Calculated properties

We ran PBEsol+DMFT on D019 MoCo3 (space group P63/mmc) (+1% biaxial strain in the (0001) plane) and found that its largest lasting moment of a d shell in the paramagnet is 0.244 μB, its largest instantaneous moment of a d shell is 1.769 μB and its mass enhancement of the quasiparticles is 1.541.
When NaYbP2S6 (space group P-1) is calculated with BLYP, the calculated band gap is 0.0 eV.
We ran DFT (r2SCAN) on BaYF₅ (barium yttrium fluoride) (space group No. 15) and found that its isochoric specific heat at 298 K is 0.482 J/(g K).
When Rb₂Li₂SiO₄ (space group No. 2) is calculated with DFT (r2SCAN), the calculated band gap is 4.8 eV.
When Ag₂MgSiS₄ (space group No. 82) is calculated with DFT (r2SCAN), the highest mode slope is 7.9 cm-1/GPa, the highest mode Gruneisen parameter is 1.00, the least Gruneisen parameter of modes from 50 cm-1 is 0.51 and the bulk modulus is 63 GPa.
We ran DFT (r2SCAN) on Sr2ZnGa3Al4 (space group P-4m2) and found that its resistivity times mean free path along worst axis is 99.9 ×10⁻¹⁶ Ω m².
When intermetallic Y₃Pt₃Zn (space group No. 63) is calculated with DFT (r2SCAN), the unscreened plasma energy of free electrons is 3.38 eV, the least unscreened plasma energy over polarisations is 2.18 eV, the lowest plasmon is 12.75 eV, the plasmonic quality −ε1/ε2 at 633 nm is 0.49, the sunlight absorbed by an opaque piece is 40 % and the daylight through a 10 nm film is 36 %.
We ran DFT (LDA) on GaBiSSe₃ (space group No. 1) and found that its calculated smallest direct gap is 1.130 eV.
We ran hybrid DFT (HSE06) on Zr₄N (zirconium nitride) (space group No. 65) and found that its calculated band gap is 0.0 eV.
When intermetallic LaPt₃Al₂ (space group No. 63) is calculated with DFT (r2SCAN), the electrons per atom (filled shells, La 5d) is 1.9, the band centre from the Fermi level (filled shells, La 5d) is -2.88 eV, the electrons per atom (filled shells, La 4f) is 0.2, the band centre from the Fermi level (filled shells, La 4f) is -2.28 eV, the electrons per atom (filled shells, Pt 5d) is 9.1 and the band centre from the Fermi level (filled shells, Pt 5d) is -3.52 eV.
When LaAlO₃ (lanthanum aluminum oxide) (space group No. 74) is calculated with SevenNet-0 (machine-learned potential), the highest zone-centre vibration of the computed cell is 727.3 cm⁻¹.
We ran DFT (r2SCAN) on the (100) surface of TiCu3 (space group Pmmn) (ending in TiCu3 over TiCu3) and found that its surface energy is 1.9 J/m2.
We ran DFT (r2SCAN) on intermetallic Mo₃ReBe₈ (space group No. 156) and found that its interband ε2 (0.5 eV) is 69, its interband ε2 (0.75 eV) is 36, its interband ε2 (1 eV) is 33, its interband ε2 (1.25 eV) is 42, its interband ε2 (1.5 eV) is 30 and its interband ε2 (2 eV) is 32.
We ran r²SCAN + spin-orbit coupling on n-type conduction in MgGe₂O₅ (space group No. 2) and found that its highest power factor over relaxation time (300 K) is 2.4 ×10¹⁰ W/(m K² s), its highest power factor over relaxation time (600 K) is 6.6 ×10¹⁰ W/(m K² s) and its highest power factor over relaxation time (900 K) is 12 ×10¹⁰ W/(m K² s).
When SbO(AsO4) (space group P212121) is calculated with DFT (r2SCAN), the mean phonon frequency (Sb) is 242 cm-1, the mean phonon frequency (As) is 333 cm-1 and the mean phonon frequency (O) is 482 cm-1.
In experiments on NbB2 (P6/mmm), the Debye temperature is 701 K. We ran DFT (r2SCAN) on NbB₂ (niobium boride) (space group No. 194) (remark: doubtful) and found that its shear modulus (Hill average) is 228.8 GPa, its elastic constant C12 is 115.2 GPa, its Poisson's ratio (Hill average) is 0.174, its longitudinal speed of sound in a polycrystal is 9.501 km/s, its transverse speed of sound in a polycrystal is 5.968 km/s and its elastic Debye temperature is 912.0 K.